DFT results

When CaCu2F11 (I4/mcm) is calculated with r²SCAN, the splitting between the top valence band and the next same-spin band is 0.00 eV.
We ran r²SCAN+rVV10 on SrEuCl4 (P4/mmm) and found that its splitting between the top valence band and the next same-spin band is 0.02 eV.
When RbNiRuCl6 (P312) is calculated with r²SCAN+U+rVV10, the splitting between the top valence band and the next same-spin band is 0.00 eV.
We ran r²SCAN+U on Li5CrBr4Cl4 (Cmmm) and found that its splitting between the top valence band and the next same-spin band is 0.14 eV.
When Sr2MnO4 (P21/c) is calculated with r²SCAN+U, the splitting between the top valence band and the next same-spin band is 0.00 eV.
When TaVO4 (P2/c) is calculated with r²SCAN+U, the splitting between the top valence band and the next same-spin band is 0.00 eV.
We ran r²SCAN+U on ZnNi3(P2O7)2 (P21/c) and found that its splitting between the top valence band and the next same-spin band is 0.00 eV.
When ordered Cu3I0.5Br0.5O4 (Fm-3m) is calculated with r²SCAN, the splitting between the top valence band and the next same-spin band is 0.08 eV.
When C10H20CuN2O6 (P21/c) is calculated with r²SCAN+rVV10, the splitting between the top valence band and the next same-spin band is 0.00 eV and the ΔE to VB top of opposite spin is 0.14 eV.
When YbBiO4 (P2/c) is calculated with r²SCAN, the splitting between the top valence band and the next same-spin band is 0.02 eV.
When KAgScCl6 (C2) is calculated with r²SCAN+rVV10, the splitting between the top valence band and the next same-spin band is 0.20 eV.
We ran r²SCAN on Sr2GdRuO6 (I4/m) and found that its splitting between the top valence band and the next same-spin band is 0.25 eV.
We ran r²SCAN on AgZn2WO6 (C2/m) and found that its splitting between the top valence band and the next same-spin band is 0.64 eV.
We ran r²SCAN+rVV10 on LaMnInS3 (P21/m) and found that its splitting between the top valence band and the next same-spin band is 0.29 eV.
When Sr2YUO6 (P21/c) is calculated with r²SCAN+U, the splitting between the top valence band and the next same-spin band is 0.00 eV and the ΔE to VB top of opposite spin is 1.34 eV.
We ran r²SCAN+U on CrGeSbO6 (P42nm) and found that its splitting between the top valence band and the next same-spin band is 0.00 eV.
When Li2MnCl5 (Cm) is calculated with r²SCAN+U, the splitting between the top valence band and the next same-spin band is 0.19 eV.
We ran r²SCAN+U on Cu2FeAlO4 (P-3m1) and found that its splitting between the top valence band and the next same-spin band is 0.00 eV.
When NaCo2InF8 (Cmmm) is calculated with r²SCAN+U, the splitting between the top valence band and the next same-spin band is 0.06 eV.
When Li4AlOsO6 (C2) is calculated with r²SCAN, the splitting between the top valence band and the next same-spin band is 0.13 eV.
When MgV3O8 (C2/c) is calculated with r²SCAN+U, the splitting between the top valence band and the next same-spin band is 0.03 eV.
When MnPtF6 (R-3) is calculated with r²SCAN+U, the splitting between the top valence band and the next same-spin band is 0.00 eV.
When NaCmNb4O12 (I4/mmm) is calculated with r²SCAN, the splitting between the top valence band and the next same-spin band is 0.00 eV.
When LiEuPS4 (I41/acd) is calculated with r²SCAN, the splitting between the top valence band and the next same-spin band is 0.00 eV and the ΔE to VB top of opposite spin is 2.67 eV.